First-principles data

Al2TeSe4 [I4/m] by MS-B86bl => hole mass (harmonic mean over directions) 1.106 m_e
W2Mo2SeS7 [P1] by r2SCAN+rVV10 => hole mass (harmonic mean over directions) 0.740 m_e, energy of mixing from WMoSe4 and WMoS4 in the Cm structure 1.667 meV/atom